First-principles data

- orthorhombic Hf6MnPt2 (Amm2): DFT (r2SCAN) total spin moment 0.05 μB/formula unit
- B1 iron monoxide: DFT (r2SCAN) (remark: other calculations of this phase find no net moment) total spin moment 4.0 μB/formula unit